Q: What does DFT-r2SCAN give for a random alloy of Zr0.938Co0.062O2 (P21/c)?
A: The mean nearest neighbour distances (Zr–O) is 2.16 Å and the mean nearest neighbour distances (Co–O) is 2.09 Å.

Q: What does DFT-r2SCAN give for a random alloy of Mn0.25Ga0.75Pd2 (Pnma)?
A: The mean nearest neighbour distances (Mn–Pd) is 2.70 Å and the mean nearest neighbour distances (Ga–Pd) is 2.67 Å.

Q: What does DFT-r2SCAN give for a random alloy of ZnO0.967S0.033 (P63mc)?
A: The mean nearest neighbour distances (Zn–O) is 1.98 Å and the mean nearest neighbour distances (Zn–S) is 2.25 Å.

Q: What does DFT-r2SCAN give for a random solid solution of Ti₂InN₀.₇₅C₀.₂₅ (P6₃/mmc)?
A: The mean nearest neighbour distances (Ti–N) is 2.09 Å and the mean nearest neighbour distances (Ti–C) is 2.11 Å.

Task: estimate the DFT-r2SCAN result for a random solid solution of Ta₀.₇₅Mn₀.₂₅B₂ (P6/mmm).
Answer: mean nearest neighbour distances (Ta–B) 2.43 Å and mean nearest neighbour distances (Mn–B) 2.41 Å

Task: estimate the DFT-r2SCAN result for a random solid solution of AgIn₀.₇₃₃Sc₀.₂₆₇O₂ (R3̄m).
Answer: mean nearest neighbour distances (In–O) 2.18 Å and mean nearest neighbour distances (Sc–O) 2.13 Å

Q: What does DFT-r2SCAN give for a random solid solution of AgGa₀.₁In₀.₉O₂ (R3̄m)?
A: The mean nearest neighbour distances (Ga–O) is 2.02 Å and the mean nearest neighbour distances (In–O) is 2.18 Å.

Q: What does DFT-r2SCAN give for a random solid solution of ScGe₀.₇₃₃Ga₀.₂₆₇ (Cmcm)?
A: The mean nearest neighbour distances (Sc–Ge) is 2.87 Å, the mean nearest neighbour distances (Sc–Ga) is 2.88 Å, the mean nearest neighbour distances (Ge–Ge) is 2.61 Å, the mean nearest neighbour distances (Ge–Ga) is 2.55 Å and the mean nearest neighbour distances (Ga–Ga) is 2.52 Å.

Q: What does DFT-r2SCAN give for a random solid solution of Zn₀.₇₅Mg₀.₂₅GeP₂ (I4̄2d)?
A: The mean nearest neighbour distances (Zn–P) is 2.38 Å and the mean nearest neighbour distances (Mg–P) is 2.49 Å.